formula	system	theory	remark	transition level above valence band (+2/0) [eV]	transition level below conduction band (+2/0) [eV]	transition level above valence band (+1/-1) [eV]	transition level below conduction band (+1/-1) [eV]
Al₃NO₃ glass	carbon incorporated on the nitrogen site, average over sites	DFT-HSE06	this method failed its lab check in oxides; a learned potential made the glass	1.49	3.08	1.97	2.60